Simulation summary

| compound | space group | method | remark | result |
|---|---|---|---|---|
| Bi3Sb2Te2 | C2/m | BEEF-vdW | - | unit cell volume (Z = 2) 522.1 Å³ |
| BrI3Rb4 | Pm-3m | PBEsol | - | volume of the conventional unit cell 372.8 Å³; number of atoms in the cell 8 |
| Cu2NiGe | Pmmn | LDA | - | unit-cell volume 90.64 Å³; number of atoms in the cell 8 |
| Mo3Sc | P4/nmm | PBEsol | - | conventional cell volume 136.5 Å³; number of atoms in the cell 8; volume per atom 17.06 Å³ |
| CaMgTl2Br3Cl3 | P1 | MACE-MPA-0 (machine-learned potential) | doubtful: the cells may differ in a second way, such as a distortion that only some of them made, so their differences needn't come from the stated change | cell volume 304.3 Å³; number of formula units Z 1 |
| Zr2O(PO4)2 | Cmce | r2SCAN | - | unit cell volume (52 atoms) 691.6 Å³ |
| La3RhSe2 | I4/mmm | r2SCAN | - | unit cell volume 339.0 Å³; number of formula units Z 2 |
| Al3IrNiPdZr3 | P-6 | PET-OMat-S (machine-learned potential) | - | cell volume V 154.7 Å³; number of formula units Z 1 |